Calculated properties

HSE06 with spin–orbit coupling run on Cd0.0625Mg0.9375Se–ZnSe0.375Te0.625 heterointerface (substrate: InP(001)) finished: conduction band offset of ZnSe0.375Te0.625 with respect to Cd0.0625Mg0.9375Se = 0.011 eV, valence band offset of Cd0.0625Mg0.9375Se with respect to ZnSe0.375Te0.625 = -1.477 eV, computed Eg(Cd0.0625Mg0.9375Se) = 3.323 eV, computed Eg(ZnSe0.375Te0.625) = 1.857 eV
r2SCAN run on La6Zn2N in P21/c finished: N_5d(EF) of La in states/(eV·La atom) = 0.85, N_4f(EF) of La in states/(eV·La atom) = 0.085, N_3d(EF) of Zn in states/(eV·Zn atom) = 0.012, N_2p(EF) of N in states/(eV·N atom) = 0.085
r²SCAN+rVV10 shifted to the HSE06 gap run on Rb3Dy3HfS8 in R-3m (remark: 4f levels left out) finished: E_onset (direct absorption, α = 1/μm) = 3.38 eV, computed optical absorption onset relative to Eg = 0.54 eV, E_onset (direct absorption, α = 10/μm) = 3.76 eV, direct optical absorption coefficient α at λ = 589 nm = 0.00 per μm, ideal solar conversion efficiency of a 0.5 micron thick PV cell without phonon-assisted absorption = 2.1 %
r²SCAN+U run on MnS3O9 in Cc, monoclinic finished: shear modulus G = 8.2 GPa, Young's modulus E = 21.3 GPa, Poisson ratio = 0.30, volumetric mass density = 2.57 g/cc, bulk modulus −V(∂P/∂V) = 13.3 GPa, universal anisotropy = 4.7